Within DFT-r2SCAN, LiLuO2 (P3m1, no. 156) is found to have a volume of the conventional unit cell (4 atoms) of 49.60 Å³.